| crystal | symmetry | functional | result | observed |
|---|---|---|---|---|
| BaGdThAs3 | P3m1 | r2SCAN+rVV10 | density ρ 7.05 g cm⁻³; energy above the lowest-energy combination of other phases 42 meV/atom; E_coh 5.28 eV/atom | - |
| Ni3O2(BO3) | #10 | r²SCAN | density ρ 5.47 g cm⁻³; energy above the lowest-energy combination of other phases -26 meV/atom; E_coh 5.40 eV/atom; DOS(EF) 0.18 per eV per atom | - |
| RhBi3 | #62 | r²SCAN | density ρ 10.90 g cm⁻³; energy above the lowest-energy combination of other phases 54 meV/atom; DOS(EF) 0.54 per eV per atom | density 11.34 g/cm³ (powder, 293 K, annealed at 250 C, immersion in CCl4) |
| Tc2Al5 | #12 | BEEF-vdW | density ρ 5.40 g cm⁻³; DOS(EF) 0.22 per eV per atom | - |
| VSi3 | I4/mmm | GGA-PBEsol | density ρ 4.414 g cm⁻³; mean nearest-neighbor separation 2.545 Å; unit cell dimension a 3.599 Å; c lattice constant 7.855 Å; mean distance between the silicon site and the 12 closest atoms 2.624 Å | - |
| LaNiGa | #14 | r²SCAN | density ρ 7.13 g cm⁻³; energy above the lowest-energy combination of other phases -46 meV/atom; E_coh 4.42 eV/atom; DOS(EF) 0.46 per eV per atom | - |
| CaRu3C | #221 | r²SCAN | density ρ 8.38 g cm⁻³; E_coh 5.56 eV/atom; DOS(EF) 0.98 per eV per atom | - |
| Li5MnN4 | #111 | r²SCAN | density ρ 2.59 g cm⁻³; energy above the lowest-energy combination of other phases 258 meV/atom; E_coh 3.38 eV/atom | - |
| KBS2O8 | P1 | r²SCAN | density ρ 2.56 g cm⁻³; E_coh 4.69 eV/atom | - |
| AlMoSCl4 | #85 | r2SCAN+U+rVV10 | density ρ 3.16 g cm⁻³; energy above the lowest-energy combination of other phases 277 meV/atom | - |
| KCoO2 | #152 | r2SCAN+U | density ρ 3.49 g cm⁻³; energy above the lowest-energy combination of other phases 37 meV/atom | KCoO2 (tetragonal, P4/nmm): density 3.65 g/cm³ (powder, directly measured, not X-ray density) |
| antifluorite Li2Se | Fm-3m | GGA-PBEsol | density ρ 2.933 g cm⁻³; mean nearest-neighbor separation 2.575 Å; unit cell dimension a 5.946 Å; average distance from Se to its 8 nearest neighbors 2.575 Å | density 2.83 g/cm³ (fluorite, X-ray), a = 6.01 Å (cF12) |
| Ac2NiReO6 | #148 | r2SCAN+U+rVV10 | density ρ 10.21 g cm⁻³; energy above the lowest-energy combination of other phases 54 meV/atom | - |
| PH4Br (phosphonium bromide) | #129 | r2SCAN+D4 | density ρ 2.48 g cm⁻³; energy above the lowest-energy combination of other phases -120 meV/atom | density 2.292 g/cm³ (288 K, buoyancy) |
| Pd3AuS4 | #84 | r²SCAN | density ρ 7.42 g cm⁻³; energy above the lowest-energy combination of other phases 22 meV/atom; E_coh 3.80 eV/atom; DOS(EF) 0.30 per eV per atom | - |
| baddeleyite-type NbON | P21/c | r²SCAN | density ρ 6.35 g cm⁻³; energy above the lowest-energy combination of other phases -71 meV/atom; E_coh 6.68 eV/atom | - |
| K2LiFeCl6 | #140 | r2SCAN+U+rVV10 | density ρ 2.52 g cm⁻³ | - |
| LaCd2 | P6/mmm | r²SCAN | density ρ 7.51 g cm⁻³; energy above the lowest-energy combination of other phases -39 meV/atom; DOS(EF) 0.76 per eV per atom | - |
| UIr3 | #221 | r²SCAN | density ρ 20.68 g cm⁻³; energy above the lowest-energy combination of other phases -110 meV/atom; E_coh 7.38 eV/atom; DOS(EF) 0.97 per eV per atom | - |
| PbSn3 | #187 | r²SCAN | density ρ 7.51 g cm⁻³; energy above the lowest-energy combination of other phases 184 meV/atom; E_coh 2.97 eV/atom; DOS(EF) 0.49 per eV per atom | - |
| Nb2AgC | #194 | r²SCAN | density ρ 8.36 g cm⁻³; energy above the lowest-energy combination of other phases 173 meV/atom; DOS(EF) 0.52 per eV per atom | - |
| CsHSe | #129 | r²SCAN | density ρ 3.98 g cm⁻³; E_coh 2.69 eV/atom | - |
| LaOsPtSi2 | I-4m2 | r2SCAN+rVV10 | density ρ 10.88 g cm⁻³; E_coh 6.66 eV/atom; DOS(EF) 0.318 per eV per atom | - |
| NaLa2(CO3)3F | #187 | r2SCAN+rVV10 | density ρ 4.31 g cm⁻³; energy above the lowest-energy combination of other phases -5 meV/atom; E_coh 6.30 eV/atom | - |